Simulation summary

[r²SCAN+SOC] La2AuSi (space group Amm2): volume of the conventional unit cell = 217.4 Å³, number of atoms in the cell = 8
[PET-MAD-S 1.6 (machine-learned potential)] CSi7 (space group R3m): volume of the conventional unit cell (hexagonal axes, 24 atoms) = 422.2 Å³
[r²SCAN+rVV10] monoclinic CrFe3As3 (space group Cm, no. 8): volume of the conventional unit cell (28 atoms) = 420.3 Å³, volume per atom = 15.01 Å³
[DFT-PBEsol] orthorhombic Ga2AlP3 (space group Imm2, no. 44): volume of the conventional unit cell = 242.6 Å³, number of formula units Z = 2, volume per atom = 20.22 Å³